First-principles data

At the Meep, on r2SCAN level, USn3 (Pm-3m) shows a contrast of the reticle's dense line/space pattern of 91.4 % and a best focus (BF) difference between two pitches on the photomask of 14.7 nm. At the Meep, on r2SCAN+rVV10 level, Mg3Pd4Bi (Im-3m) shows a contrast of the reticle's dense line/space pattern of 95.4 % and a best focus (BF) difference between two pitches on the photomask of 10.4 nm.